Simulation summary

CoPd₄Ni₂Au (P4mm, tetragonal) by PBEsol+DMFT → largest screened d-shell local moment in the paramagnetic phase 1.869 Bohr magnetons, highest instantaneous on-site magnetic moment of the d electrons 1.987 Bohr magnetons